1. Sr2Rh3IrSb4 (P-4m2): r2SCAN mean Bader basin volume (Sr) 18.5 Å³, mean Bader basin volume (Rh) 22.0 Å³, mean Bader basin volume (Ir) 24.7 Å³, mean Bader basin volume (Sb) 23.2 Å³
2. Ba2YUS6 (P21/c): r2SCAN+rVV10 mean Bader basin volume (Ba) 27.2 Å³, mean Bader basin volume (Y) 14.2 Å³, mean Bader basin volume (U) 18.0 Å³, mean Bader basin volume (S) 31.0 Å³